DFT results

DFT (r2SCAN) predicts that the La-Ni-Ir-Ga compound La2NiIr3Ga4 [P-4m2] has a resistivity–mean free path product along the worst axis of 29.6 ×10⁻¹⁶ Ω m².
DFT (r2SCAN) gives the vanadium manganese phosphide VMn3P4 [Pm] a resistivity–mean free path product along the worst axis of 35.8 ×10⁻¹⁶ Ω m².
DFT (r2SCAN) gives the barium gallium antimonide Ba5Ga2Sb [I4/mcm] a resistivity–mean free path product along the worst axis of 151 ×10⁻¹⁶ Ω m² and a spin polarization P of the electric current of 4 %.
DFT (r2SCAN) predicts that the Mg-Ag-Ga compound MgAg2Ga6 [P6/mmm] has a resistivity–mean free path product along the worst axis of 8.87 ×10⁻¹⁶ Ω m².